Simulation summary

Formula, Symmetry, Method, Result
SrPd5, P6/mmm, PET-OMAD-S (machine-learned potential), lowest zone-center optical phonon frequency (negative if imaginary) 66.05 cm⁻¹; linear CTE α_avg (300 K) 11.73 10⁻⁶/K; Gruneisen gamma at 300 K 1.985; heat capacity at 300 K under constant pressure 146.70 J/(mol K); entropy S at T = 298.15 K 230.58 J/(mol K)
Mg4SiGe, R-3m, r2SCAN meta-GGA, lowest zone-center optical phonon frequency (negative if imaginary) 111.6 cm⁻¹; linear CTE α_avg (300 K) 13.85 10⁻⁶/K; α⊥c(300 K) 14.02 10⁻⁶/K; linear thermal expansivity along c at 300 K 13.49 10⁻⁶/K; Gruneisen gamma at 300 K 1.355; heat capacity at 300 K under constant pressure 138.48 J/(mol K)
SnPbGe2, "P-4m2, no. 115", DFT (PBEsol), lowest zone-center optical phonon frequency (negative if imaginary) 32.84 cm⁻¹; linear CTE α_avg (300 K) 5.987 10⁻⁶/K; Gruneisen gamma at 300 K 0.628; heat capacity at 300 K under constant pressure 96.36 J/(mol K); entropy S at T = 298.15 K 169.28 J/(mol K)
RhPtNiAl3, P4mm, DFT (PBEsol), lowest zone-center optical phonon frequency (negative if imaginary) 82.07 cm⁻¹; linear CTE α_avg (300 K) 11.47 10⁻⁶/K; Gruneisen gamma at 300 K 2.315; heat capacity at 300 K under constant pressure 140.28 J/(mol K); entropy S at T = 298.15 K 176.34 J/(mol K)